DFT results

With r²SCAN, we obtain for CaYPd2In4 intermetallic (No. 38) a formation energy of -0.73 eV/atom.

With r2SCAN+rVV10, we obtain for the potassium lithium plutonium bromide KLiPuBr6 (No. 163) a formation energy of -1.71 eV/atom.